Simulation summary

Task: estimate the a dielectric-dependent hybrid + spin-orbit coupling result for the interface of K0.5Ag0.5Ta0.5Nb0.5O3 with BiScO3 (substrate: K0.5Ag0.5Ta0.5Nb0.5O3(001)) (remark: this method failed a lab check: barrier for electrons).
Answer: electron barrier from the first layer into the second 0.830 eV

Task: estimate the a dielectric-dependent hybrid + spin-orbit coupling result for the interface of LaScO3 with LaScxIn1−xO3 (x = 0.25) (substrate: LaSc0.25In0.75O3(001)) (remark: this method failed a lab check: barrier for electrons).
Answer: electron barrier from the first layer into the second -0.559 eV

Task: estimate the HSE06 + spin-orbit coupling result for the interface of AlxGa1−xSb (x = 0.5) with AlSb (substrate: GaSb(001)).
Answer: electron barrier from the first layer into the second 0.044 eV, hole barrier from the first layer into the second 0.228 eV, theoretical first layer's gap 1.184 eV and theoretical second layer's gap 1.456 eV

Task: estimate the HSE06 + spin-orbit coupling result for the interface of HgxMg1−xS (x = 0.3125) with MgS (substrate: GaAs(001)).
Answer: electron barrier from the first layer into the second 1.180 eV, hole barrier from the first layer into the second 0.760 eV, theoretical first layer's gap 2.594 eV and theoretical second layer's gap 4.534 eV